Calculated properties

* interface of In0.8125Ga0.1875As0.875P0.125 with InP on InP(001): HSE06 + spin-orbit coupling electron barrier from the first layer into the second 0.375 eV, hole barrier from the first layer into the second 0.467 eV, computed first layer's gap 0.542 eV, computed second layer's gap 1.384 eV
* In(TeO3)Cl (space group P21/c): r²SCAN+rVV10 computed least direct gap with spin-orbit coupling 3.61 eV
* CaLaAg2O4 (calcium lanthanum silver oxide) (space group P4/mmm), (103) slab: DFT-r2SCAN (remark: perhaps lowered by a distortion) surface energy 0.47 J/m2
* YLu2Sc3Pd6 (space group Immm): DFT-PBEsol computed band gap 0.00 eV
* Cs2RbMn2F7 (cesium rubidium manganese fluoride) (space group I4/mmm), at 300 K: r²SCAN+U cubic forces at classical thermal displacements percent of harmonic 26, four phonon percent of heat carrying phonons scattering 12, tunnelling percent of conductivity 18
* Ba5Mg4Ag4 (space group I4/m): DFT-r2SCAN nearest neighbours (Mg–Ag) 2.84 Å, nearest neighbours (Ba–Ag) 3.41 Å
* MgCoRuP2 (magnesium cobalt ruthenium phosphide) (space group I-4m2): DFT-r2SCAN resistivity times mean free path along worst axis 19.3 ×10⁻¹⁶ Ω m²
* CaCl2I2Rb2 (space group I4/mmm), at 4.5 GPa: DFT-r2SCAN change in volume -15.84 %
* RhV3O9 (rhodium vanadium oxide) (space group C2/c): DFT-r2SCAN electronic permittivity 5.97, ionic permittivity 4.17, refractive index 2.44, birefringence 0.056, reflectance below the gap 0.176, electronic polarisability 29.2 Å³ per formula unit
* ordered W0.75Mo0.25Se2 (space group P-6m2): GFN1-xTB (tight binding) (remark: doubtful: it relaxed to a cell whose proportions differ from the given one's by over 8%) lowest optical phonon at the zone centre (negative if imaginary) 14.73 cm⁻¹
* β-CrPO4 (space group Cmcm), at 300 K: r²SCAN+U median free path (heat carriers) 75 nm, median speed (heat carriers) 4.4 km/s, median lifetime (heat carriers) 16 ps
* F2O3Te2 (space group P-1), vacancy on the O sublattice (VO), site 2i at 0.39 0.15 0.07: r²SCAN+rVV10 with HSE06 band edges (remark: further charges may be stable) transition level above valence band (+2/0) 2.22 eV, transition level below conduction band (+2/0) 2.44 eV, transition level above valence band (0/-2) 3.34 eV, transition level below conduction band (0/-2) 1.32 eV
* NaO6Si2Tb (space group P-1): DFT-r2SCAN bulk modulus 77 GPa
* 4H-carborundum (space group P63mc), Sc–B complex (ScSi–BC): DFT-HSE06 (remark: B_C–Sc_Si can rearrange into a lower defect) metastable transition level above valence band (+2/+1) 0.31 eV, metastable transition level below conduction band (+2/+1) 2.83 eV
* Na2LaInCl6 (space group R3): r²SCAN+rVV10 hole mass (in the ab plane) 11 m_e, hole mass (along c) 3.6 m_e
* MgB9N (space group R-3m), holes: r²SCAN + spin-orbit coupling Seebeck coefficient at 900 K (doping 1e+18 per cm³) 724 μV/K, Seebeck coefficient at 900 K (doping 1e+19 per cm³) 526 μV/K, Seebeck coefficient at 900 K (doping 1e+20 per cm³) 329 μV/K, Seebeck coefficient at 900 K (doping 1e+21 per cm³) 143 μV/K